When AuCaPd$_2$ in No. 166 is calculated with DFT-r2SCAN, the elastic shear modulus is 39.0 GPa, the modulus of elasticity in tension is 105 GPa, the Poisson's ratio is 0.34, the density is 9.78 g/cm3, the bulk modulus B is 112 GPa and the A^U is 0.57.
When electrons in BaAu2GeTe4 in #23 is calculated with r²SCAN + SOC (remark: The undoped crystal's own electrons and holes change the coefficient by 10 μV/K or more up to 10¹⁹ per cm³ at 300 K, up to 10²⁰ at 600 K and up to 10²⁰ at 900 K, and the second set's often at heavier doping and lower temperature too. Those values, of which some even have their sign reversed, hang on the overlap, and on giving electrons and holes the same relaxation time. r2SCAN can close a real gap. HSE06 gives these bands a gap of 0.11 eV), the S at carrier concentration 1e+18 cm⁻³ and T = 900 K is 5 μV K⁻¹, the S at carrier concentration 1e+19 cm⁻³ and T = 900 K is -3 μV K⁻¹, the S at carrier concentration 1e+20 cm⁻³ and T = 900 K is -65 μV K⁻¹ and the S at carrier concentration 1e+21 cm⁻³ and T = 900 K is -64 μV K⁻¹.